{"compound": "K2UTcO6", "space_group": "Fm-3m", "method": "HSE06", "Heyd–Scuseria–Ernzerhof (HSE06) energy gap Eg [eV]": 1.85}